Calculated properties

At the DFT (r2SCAN) level, Sc4CS (space group C2/m) shows a theoretical band gap of 0.00 eV.
As measured, Se (P3121) has a band gap of 1.74 eV. According to hybrid DFT (HSE06), Se (space group Cc) has a theoretical band gap of 2.16 eV.
At the hybrid DFT (HSE06) level, ZnFe(O2)F5 (space group Imma) shows a theoretical band gap of 4.61 eV.
According to DFT (r2SCAN), FrReF8 (space group P4/nmm) has a theoretical band gap of 2.27 eV.
According to hybrid DFT (HSE06), Ba2SrIrO6 (space group Fm-3m) has a theoretical band gap of 1.78 eV.
According to hybrid DFT (HSE06), NaLuS2 (space group R-3m) has a theoretical band gap of 3.28 eV.
According to hybrid DFT (HSE06), Ca2MgS3 (space group Cc) (using the Ca2MgSe3 cell parameters) has a theoretical band gap of 3.97 eV.
According to GW (G0W0@r²SCAN), dolomite-type CaSn(BO3)2 has a theoretical band gap of 7.03 eV.
At the DFT (r2SCAN) level, Zr3CuZn8 (space group R3m) shows a theoretical band gap of 0.00 eV.
At the hybrid DFT (HSE06) level, SrLa7Cu3ZnO16 (space group P1) shows a theoretical band gap of 0.42 eV.
At the hybrid DFT (HSE06) level, TiMoN2 (space group Pmmn) shows a theoretical band gap of 0.00 eV.
According to hybrid DFT (HSE06), Cu2GaBTe4 (space group I-4) has a theoretical band gap of 1.62 eV.
At the hybrid DFT (HSE06) level, CrH2 (space group I4/mmm) shows a theoretical band gap of 0.00 eV.
According to optB88-vdW, VPt (space group P4/mmm) (+1% uniaxial strain along [001]) has a theoretical band gap of 0.00 eV.
At the DFT (r2SCAN) level, BaIrPtGa2 (space group P4/nmm) shows a theoretical band gap of 0.00 eV.
According to DFT (r2SCAN), PtNi4 (space group I4/m) (uniaxial [110] strain of -1.5%) has a theoretical band gap of 0.00 eV.